We ran derived from HSE06, and from the study of self-trapping (r2SCAN, with the carrier's self-interaction removed), with any spin-orbit correction on trigonal strontium tantalum oxide Sr5Ta4O15 [P-3m1, no. 164] and found that its calculated band gap, with any spin-orbit shift, less the depth of the self-trapped electron's level is 3.41 eV.